ZnRhHf4 (P4/mmm, no. 123) (+3% biaxial strain in the (001) plane) was studied in HSE06, where its lowest ω_opt(Γ) (< 0 if imaginary) equals 55.51 cm-1.